First-principles data

Compound & Symmetry & Case & Functional & Remark & Result \\
\hline
ScAl5B2N8 & P3m1 & - & LAK & - & average volume per atom 9.9 Å³ per atom \\
Cs3CrO8 & I-42m & - & PBEsol & - & average volume per atom 17.7 Å³ per atom \\
Ag3Br4 & I41/amd & - & r²SCAN+rVV10 & - & Drude plasma frequency 1.92 eV; square root of the mean-square Fermi velocity 2.33 ×10⁵ m/s; ρ_0 × λ 32.0 ×10⁻¹⁶ Ω m²; lowest plasma frequency ω_p 0.49 eV; largest principal value of ω_p 2.33 eV; ρλ product along the best axis 21.9 ×10⁻¹⁶ Ω m² \\
Y6CoGa2 & P-62m & - & r²SCAN & - & PDOS(E_F) of yttrium 4d orbitals per eV per atom of Y 0.78; PDOS(E_F) of cobalt 3d orbitals per eV per atom of Co 0.97; PDOS(E_F) of gallium 4s orbitals per eV per atom of Ga 0.035; PDOS(E_F) of gallium 4p orbitals per eV per atom of Ga 0.57 \\
TbRu2Ge2 & I4/mmm & (1 0 3) slab, Ru termination above Ge & r²SCAN & - & surface formation energy 1.53 J/m^2 \\
CdGe2O5 & P-1 & at 600 K & r²SCAN & - & 3rd-order/2nd-order force ratio in percent for thermal displacements with classical statistics 19; percentage contribution of four-phonon processes to the scattering of heat-carrying phonons 21; percentage of lattice thermal conductivity from wave-like tunnelling 32 \\
Fr2NaScF6 & Fm-3m & - & r²SCAN & - & number of electrons in occupied 3d states per Sc atom 1.0; occupied Sc 3d band center relative to the valence band maximum -1.68 eV; number of electrons in occupied 2p states per F atom 5.7; occupied F 2p band center relative to the valence band maximum -0.89 eV \\
Y3FeC3 & Cmcm & - & r²SCAN & - & NN Fe–C separation 1.82 angstrom; NN Y–C separation 2.40 angstrom \\
HoRuB4 & Pbam & - & r²SCAN & - & ε_2 at 0.5 eV excluding the intraband (Drude) term 34; ε_2 at 0.75 eV excluding the intraband (Drude) term 22; ε_2 at 1 eV excluding the intraband (Drude) term 19; ε_2 at 1.25 eV excluding the intraband (Drude) term 17; ε_2 at 1.5 eV excluding the intraband (Drude) term 14; ε_2 at 2 eV excluding the intraband (Drude) term 14 \\
Cs3NaU2S6 & C2/m & - & r²SCAN+rVV10 & - & occupied S 3p band centre relative to E_F -3.00 eV \\
chromium aluminum carbide & R3m & (0001) slab, Cr termination above C & r²SCAN & - & work function 5.17 eV \\
Mg5CdS6 & C2/m & N atom occupying a S lattice site, 8j position, fractional coordinates 0.24, 0.17, 0.25, at the defect's most favourable allowed chemical potentials & r²SCAN with HSE06 band edges & - & E_form at the VBM (q = +1) 2.90 eV; E_form at the VBM (q = 0) 3.20 eV; E_form at the VBM (q = -1) 3.67 eV \\
HoCuPb & P63mc & - & r²SCAN & - & E_form -0.51 eV atom⁻¹ \\
TaNbMnRu & P4mm & - & r²SCAN & - & Drude plasma frequency 4.05 eV; square root of the mean-square Fermi velocity 4.63 ×10⁵ m/s; ρ_0 × λ 15.2 ×10⁻¹⁶ Ω m²; lowest plasma frequency ω_p 3.11 eV; largest principal value of ω_p 4.44 eV; ρλ product along the best axis 12.7 ×10⁻¹⁶ Ω m² \\
Mg3GeTe & R3m & - & r²SCAN+rVV10 & - & average volume per atom 26.5 Å³ per atom \\
Mo5TeO16 & Pma2 & - & r²SCAN & - & magnetization M 0.00 μB/atom \\
W3Os2SiC & Fd-3m & - & PBEsol & - & density ρ 17.60 g/cm³; formation energy ΔE_cp relative to the most competing phases 112 meV/atom; total DOS at the Fermi energy 0.54 per eV per atom \\
NH4V(NH3)O(PO4) & P2_1 & - & r²SCAN+U+rVV10 & - & EFG tensor eigenvalue V_zz for V 7.56 ×10²¹ V/m²; V quadrupolar asymmetry parameter η_Q 0.06; modulus of the vanadium nuclear quadrupole coupling e²Qq/h 9.51 MHz; highest ν_NQR(V) 2.04 MHz; EFG tensor eigenvalue V_zz for P 2.36 ×10²¹ V/m²; P quadrupolar asymmetry parameter η_Q 0.96 \\
LiMn2(P2O7)2 & P1 & - & r²SCAN+U & - & N_v at room temperature 1.6e+20 cm^-3; energy separation to the next valence band of the same spin 0.60 eV; absolute energy difference between the majority- and minority-spin VBMs 0.79 eV \\
Ba7Rh(BO3)6 & R-3 & - & r²SCAN & - & valence-band hole effective mass within the ab plane 43 mₑ; hole effective mass along [001] 20 mₑ \\
PrPt & Pnma & - & r²SCAN & - & wavelength of the reflectance dip 670 nm; dip reflectance 42 % \\
BaAuAl2 & R3m & - & r²SCAN & - & unscreened plasma energy of the conduction electrons 4.04 eV; lowest principal unscreened plasma frequency 3.12 eV; lowest bulk plasmon energy 9.42 eV; plasmonic FOM (−Re ε/Im ε) at 633 nm 0.05; opaque-surface solar absorptance α_sol 47 %; luminous transmittance T_lum for a 10 nm thin film 39 % \\
CaMnOSe & Cmc21 & at 300 K & r²SCAN & - & 3rd-order/2nd-order force ratio in percent for thermal displacements with classical statistics 23; percentage contribution of four-phonon processes to the scattering of heat-carrying phonons 12; percentage of lattice thermal conductivity from wave-like tunnelling 3 \\
NASICON-type NaSn2(PO4)3 & R-3c & Sn interstitial, optimal growth conditions for forming the defect & r²SCAN with HSE06 band edges & further charges may be stable & E_form at the VBM (q = -2) 12.09 eV \\